DFT results

SnIn<sub>3</sub>Ca<sub>2</sub> (space group Pmm2); r²SCAN; ρλ along the worst axis 16.2 ×10⁻¹⁶ Ω m²
V<sub>3</sub>CrS<sub>6</sub> (space group P6<sub>3</sub>22); r²SCAN; ρλ along the worst axis 365 ×10⁻¹⁶ Ω m²; charge-current spin polarization P<sub>j</sub> 1 %
SnFe<sub>2</sub> (space group Pnma); r²SCAN; ρλ along the worst axis 13.7 ×10⁻¹⁶ Ω m²; charge-current spin polarization P<sub>j</sub> 70 %
Rh2GaAs (space group P21/c); r²SCAN; ρλ along the worst axis 35.1 ×10⁻¹⁶ Ω m²
LuLa<sub>2</sub>S<sub>3</sub> (space group P-3m1); r²SCAN; ρλ along the worst axis 15.0 ×10⁻¹⁶ Ω m²
In<sub>3</sub>Au<sub>4</sub>MgSr<sub>2</sub> (space group P-4m2); r²SCAN; ρλ along the worst axis 21.6 ×10⁻¹⁶ Ω m²
Co<sub>2</sub>Zr<sub>2</sub>Si (space group Cmmm); r²SCAN; ρλ along the worst axis 24.8 ×10⁻¹⁶ Ω m²
NbRhCu (space group I4mm); r²SCAN; ρλ along the worst axis 12.8 ×10⁻¹⁶ Ω m²
Zn<sub>2</sub>Zr<sub>2</sub>Y (space group Cmcm); r²SCAN; ρλ along the worst axis 40.4 ×10⁻¹⁶ Ω m²
Al<sub>6</sub>PtLa<sub>2</sub>Ge<sub>4</sub> (space group R-3m); r²SCAN; ρλ along the worst axis 77.6 ×10⁻¹⁶ Ω m²
Zn<sub>4</sub>Rh<sub>5</sub>Ta (space group P4/mmm); r²SCAN; ρλ along the worst axis 24.1 ×10⁻¹⁶ Ω m²
Al<sub>4</sub>ZnRh (space group I4<sub>1</sub>/amd); r²SCAN; ρλ along the worst axis 10.9 ×10⁻¹⁶ Ω m²
SnAgTb (space group P6<sub>3</sub>mc); r²SCAN; ρλ along the worst axis 142 ×10⁻¹⁶ Ω m²
Al<sub>3</sub>Hf<sub>2</sub>Ge<sub>3</sub> (space group P-4m2); r²SCAN; ρλ along the worst axis 15.7 ×10⁻¹⁶ Ω m²
Sn<sub>2</sub>ZnMgBa (space group I-4m2); r²SCAN; ρλ along the worst axis 67.4 ×10⁻¹⁶ Ω m²
Hf3Zr5N8 (space group R-3m); r²SCAN; ρλ along the worst axis 8.96 ×10⁻¹⁶ Ω m²
Rh<sub>4</sub>ScSi<sub>2</sub> (space group Pnma); r²SCAN; ρλ along the worst axis 46.3 ×10⁻¹⁶ Ω m²
Ca2Pd3ZnGa4 (space group P-4m2); r²SCAN; ρλ along the worst axis 21.0 ×10⁻¹⁶ Ω m²
Al<sub>2</sub>Pt<sub>9</sub>Mg (space group P4/mmm); r²SCAN; ρλ along the worst axis 11.7 ×10⁻¹⁶ Ω m²
Cu<sub>2</sub>Co<sub>3</sub>La (space group P6/mmm); r²SCAN; ρλ along the worst axis 30.8 ×10⁻¹⁶ Ω m²
V12NiAl3 (space group Pmmm); r²SCAN; ρλ along the worst axis 20.4 ×10⁻¹⁶ Ω m²; charge-current spin polarization P<sub>j</sub> 0.0 %
Sc<sub>6</sub>As<sub>5</sub>S (space group C2/m); r²SCAN; ρλ along the worst axis 31.9 ×10⁻¹⁶ Ω m²
NbSc<sub>2</sub> (space group C2/m); r²SCAN; ρλ along the worst axis 36.3 ×10⁻¹⁶ Ω m²
CuNbTi (space group P2<sub>1</sub>/m); r²SCAN; ρλ along the worst axis 18.5 ×10⁻¹⁶ Ω m²; charge-current spin polarization P<sub>j</sub> -11 %